Computed values

PET-OMat-S (machine-learned potential) predicts that purple plague (AuAl2) (Fm-3m, no. 225) has a cell volume of 221.4 Å³ and a number of formula units Z of 4.
HSE predicts that MgAl2WN4 (P6_3/mmc, no. 194) has a unit cell volume (Z = 2) of 160.5 Å³ and a volume per atom of 10.03 Å³.